Simulation summary

The (101) surface plane of V13Re2 in P-1 was studied in DFT (r2SCAN), where its surface energy equals 2.97 J/m^2.

The (11-26) surface plane of CdAl4As4Se in R3m was studied in r2SCAN+rVV10, where its surface energy equals 0.99 J/m^2.

The (102) surface of ZnSiBi2 in I-42d was studied in r2SCAN+rVV10, where its surface energy equals 0.60 J/m^2.

Within DFT (r2SCAN), the (001) surface plane of WFeB in Pnma is found to have a surface energy of 3.25 J/m^2.

Within DFT (r2SCAN), the (100) surface of WMn5Al2 in P4/mmm is found to have a surface energy of 2.04 J/m^2.

The (11-20) surface of YRh2 in P63/mmc was studied in DFT (r2SCAN), where its surface energy equals 1.91 J/m^2.

Within hybrid DFT (HSE06), the (100) surface of Y2Sc2CSb2 in I4/mmm (6.7 Å film) (remark: doubtful: it includes the strain energy of another functional's geometry) is found to have a surface energy of 1.09 J/m^2.

The (100) surface of LiSn4Se5 in I4/m was studied in r2SCAN+rVV10, where its surface energy equals 0.38 J/m^2.

The (100) surface of Mn2TiTe4 in Pnma was studied in DFT (r2SCAN), where its surface energy equals 0.32 J/m^2.

The (100) surface of Cd5TeS4 in I-4m2 (ending in Cd5TeS4 over Cd5TeS4) was studied in r2SCAN+rVV10, where its surface energy equals 0.50 J/m^2.

Within r2SCAN+rVV10, the (010) surface of La2Se2S in Cmc21 (ending in Se over La) is found to have a surface energy of 0.90 J/m^2.

The (01-12) surface plane of MgTi2O3 in R-3m was studied in DFT (r2SCAN), where its surface energy equals 1.69 J/m^2.

The (102) surface of B2AsP in I-42d was studied in DFT (r2SCAN), where its surface energy equals 1.83 J/m^2.

The (100) surface plane of Ba3Bi5O12 in Ia-3d was studied in DFT (r2SCAN), where its surface energy equals 0.32 J/m^2.

Within r2SCAN+U+rVV10, the (103) surface plane of Ag2MgO4 in I4_1/amd is found to have a surface energy of 1.07 J/m^2.

The (11-21) surface plane of Ba3P6O6N8 in P-3 (terminated by N over P) was studied in DFT (r2SCAN), where its surface energy equals 0.95 J/m^2.

Within DFT (r2SCAN), the (010) surface plane of Y6Ni3Rh3Bi4Sb2 in Pmm2 (non-spin-polarized) is found to have a surface energy of 1.08 J/m^2.

The (10-12) surface of Ta5CN4 in P-6m2 was studied in DFT (r2SCAN), where its surface energy equals 2.98 J/m^2.

The (010) surface plane of Sn5Se5S in C2/m (slab thickness = 8.7 Å) was studied in DFT (PBEsol), where its surface energy equals 0.27 J/m^2.

Within r2SCAN+rVV10, the (010) surface plane of HgCdO2 in C2/m is found to have a surface energy of 0.97 J/m^2.

Within DFT (r2SCAN), the (013) surface plane of Mg4NiIn in Immm (non-spin-polarized) is found to have a surface energy of 0.85 J/m^2.

Within r2SCAN+rVV10, the (001) surface plane of Tl8In6Se11 in Cm is found to have a surface energy of 0.29 J/m^2.

Within hybrid DFT (HSE06), the (10-10) surface plane of CoCuSn6 in R-3 (slab thickness = 8.8 Å) (remark: doubtful: it includes the strain energy of another functional's geometry) is found to have a surface energy of 0.56 J/m^2.

The (110) surface plane of orthorhombic ZrMo2O8 was studied in DFT (r2SCAN), where its surface energy equals 0.56 J/m^2.

Within DFT (r2SCAN), the (121) surface of Sm3TaO7 in Cmcm is found to have a surface energy of 1.30 J/m^2.

The (210) surface of Ca2GaSbS5 in Pnma was studied in r2SCAN+rVV10 (remark: perhaps lowered by a distortion), where its surface energy equals 0.37 J/m^2.

The (100) surface plane of TiVW2 in Immm was studied in DFT (r2SCAN), where its surface energy equals 3.04 J/m^2.

The (100) surface of Ca4Al6O12S in I-43m was studied in DFT (r2SCAN) (remark: perhaps lowered by a distortion), where its surface energy equals 1.62 J/m^2.

The (40-1) surface plane of Zr3Pt2CuIn2Sb in Cm was studied in DFT (r2SCAN) (remark: may be polar), where its surface energy equals 1.60 J/m^2.

The (10-11) surface plane of SnSb3 in R-3m (slab thickness = 12.3 Å) was studied in HISS+SOC (remark: doubtful: it includes the strain energy of another functional's geometry), where its surface energy equals 0.33 J/m^2.

Within hybrid DFT (HSE06), the (10-10) surface of UOs2 in P63/mmc (14.0 Å film) (remark: doubtful: it includes the strain energy of another functional's geometry) is found to have a surface energy of 2.68 J/m^2.

Within PET-OMAD-S (machine-learned potential), the (110) surface of MgRh5Zn4 in P4/mmm (4.2 Å film) is found to have a surface energy of 1.78 J/m^2.